formula  space group  functional  theoretical minimum vertical band gap [eV]  energy per atom referenced to the Pbcm-ordered phase with 33% unlike pairs [meV/atom]
SiSeS  Pccm  HSE06+D3  3.531  5.807